Calculated properties

According to r2SCAN+rVV10, rhombohedral CaYbPBr (space group R3m, no. 160) has an abs. cross section per particle volume (small sphere in water, 400–700 nm) of 6.2 μm²/μm³ and an abs. cross section per particle volume (small sphere in water, 700–1350 nm) of 5.6 μm²/μm³. At the r²SCAN level, tetragonal Ta2NbIr (space group P4_2/mmc, no. 131) shows an abs. cross section per particle volume (small sphere in water, 400–700 nm) of 9.0 μm²/μm³ and an abs. cross section per particle volume (small sphere in water, 700–1350 nm) of 3.2 μm²/μm³. At the r²SCAN level, orthorhombic La6Zn2Al (space group Immm, no. 71) shows an abs. cross section per particle volume (small sphere in water, 400–700 nm) of 19 μm²/μm³ and an abs. cross section per particle volume (small sphere in water, 700–1350 nm) of 4.0 μm²/μm³. According to r²SCAN, tetragonal BaPdAuGe2 (space group P4/nmm, no. 129) has an abs. cross section per particle volume (small sphere in water, 400–700 nm) of 28 μm²/μm³ and an abs. cross section per particle volume (small sphere in water, 700–1350 nm) of 6.0 μm²/μm³. According to r²SCAN, trigonal Mn2C (space group P-31m, no. 162) has an abs. cross section per particle volume (small sphere in water, 400–700 nm) of 15 μm²/μm³ and an abs. cross section per particle volume (small sphere in water, 700–1350 nm) of 5.8 μm²/μm³. According to r²SCAN, tetragonal KRu2P2 (space group I4/mmm, no. 139) has an abs. cross section per particle volume (small sphere in water, 400–700 nm) of 12 μm²/μm³ and an abs. cross section per particle volume (small sphere in water, 700–1350 nm) of 8.2 μm²/μm³. At the r²SCAN level, monoclinic Mo2Rh6Pt (space group C2/m, no. 12) shows an abs. cross section per particle volume (small sphere in water, 400–700 nm) of 6.2 μm²/μm³ and an abs. cross section per particle volume (small sphere in water, 700–1350 nm) of 2.2 μm²/μm³. According to r²SCAN, hexagonal ScCd3 (space group P6_3/mmc, no. 194) has an abs. cross section per particle volume (small sphere in water, 400–700 nm) of 21 μm²/μm³ and an abs. cross section per particle volume (small sphere in water, 700–1350 nm) of 5.2 μm²/μm³.